According to r2SCAN+rVV10, KInSe2 in I-42d has a net moment of 0.00 μB/atom.
According to r2SCAN, Na2Sr2Pd in I4/mmm has a net moment of 0.05 μB/atom.
At the PBEsol level, Yb2TlPb2 in Cmmm shows a mean linear thermal expansion at 300 K in the full quasi-harmonic approximation by PBEsol of 26.2 10⁻⁶/K, a share of the other modes' expansion at 300 K that stiffening modes cancel, by PBEsol of 0.0 % and a product of the bulk modulus at 0 K and the squared mean linear expansion at 300 K by PBEsol of 22.2 J/(m³ K²).
At the r2SCAN level, ThCo2As2 in P4/nmm (no spin) shows a density of 10.30 g/cm³, a cohesive energy of 4.95 eV/atom and a states at Fermi level of 0.813 per eV per atom.